{"compound": "Hf2Au", "space_group": "I4/mmm, No. 139", "method": "DFT (PBEsol)", "unit cell volume (6 atoms) [Å³]": 118.4}
{"compound": "Zr3TiS", "space_group": "Pm-3m, No. 221", "method": "MACE-MPA-0 (machine-learned potential)", "unit cell volume (5 atoms) [Å³]": 112.5}